crystal & space group & method & result \\
\hline
C2 Hf4 S1 Si1 & No. 187 & DFT-r2SCAN & field gradient Vzz (Si) -8.05 ×10²¹ V/m²; field gradient's asymmetry (Si) 0.00; field gradient Vzz (C) 0.34 ×10²¹ V/m²; field gradient's asymmetry (C) 0.00; field gradient Vzz (S) 3.60 ×10²¹ V/m²; field gradient's asymmetry (S) 0.00 \\
Ca2 Sn3 Zn6 & No. 189 & DFT-r2SCAN & volume 21.6 Å³ per atom \\